With r2SCAN+rVV10, we obtain for Sn₄Se₃Te in Pm, #6 a volume of the conventional unit cell of 227.6 Å³ and a number of formula units Z of 1. Calculations on InHf₃ in P6₃/mmc, #194 with PBEsol yield a volume of the conventional unit cell of 167.7 Å³ and a number of formula units Z of 2. With LDA, we obtain for Zr3TiNi4Ge4 in P-43m a volume of the conventional unit cell (12 atoms) of 186.0 Å³. Calculations on BiInTe in Pnma with HSE06 yield a volume of the conventional unit cell (12 atoms) of 432.4 Å³. Calculations on C40 VSi2 in P6222 with CHGNet 0.3.0 (machine-learned potential) yield a volume of the conventional unit cell of 114.4 Å³ and a number of atoms in the cell of 9. Calculations on CoP in Pnma with LDA yield a volume of the conventional unit cell of 86.48 Å³ and a number of formula units Z of 4. Calculations on BiZnI in Cmcm, #63 with HSE06+D3(BJ) yield a volume of the conventional unit cell (Z = 4) of 409.6 Å³. Calculations on AlNaAsH in P6₃mc, #186 with HSE06 yield a volume of the conventional unit cell of 149.8 Å³ and a number of formula units Z of 2. Calculations on SnGe₂Te₃ in P3m1, #156 with r2SCAN+rVV10 yield a volume of the conventional unit cell (Z = 1) of 178.3 Å³. Calculations on BiCaNa₃Cs₄Te₃ in C2/m, #12 with HSE06+D3 yield a volume of the conventional unit cell of 1847 Å³ and a number of formula units Z of 4. Calculations on Ni₅Ti in C2/m, #12 with PBEsol yield a volume of the conventional unit cell (Z = 2) of 131.7 Å³. Calculations on GaSrSbSe₄ in Ama2, #40 with r2SCAN+rVV10 yield a volume of the conventional unit cell of 791.0 Å³, a number of formula units Z of 4 and a volume per atom of 28.25 Å³.